Computed values

1. hexagonal MgS in P6₃mc: MACE-MPA-0 (machine-learned potential) volume of the conventional unit cell (16 atoms) 371.6 Å³
2. BeO in I4/m: optB88-vdW cell volume V (16 atoms) 129.6 Å³
3. cubic NiCu₇ in Fm3̄m: r²SCAN unit-cell volume (Z = 4) 361.0 Å³
4. orthorhombic IrPTe in Pbca: HSE unit cell volume 446.4 Å³, number of atoms in the cell 24
5. trigonal Pd₂AsTe₃ in P3̄m1: r²SCAN conventional cell volume (Z = 2) 281.6 Å³, volume per atom 23.47 Å³
6. orthorhombic HfTaW in Imma: SevenNet-0 (machine-learned potential) conventional cell volume 232.2 Å³, number of atoms in the cell 12, volume per atom 19.35 Å³
7. NaAgHgO2 in Cmcm: r2SCAN+rVV10 volume of the conventional unit cell (Z = 4) 302.4 Å³
8. hexagonal YSi₂ in P6/mmm: HSE cell volume V (3 atoms) 57.08 Å³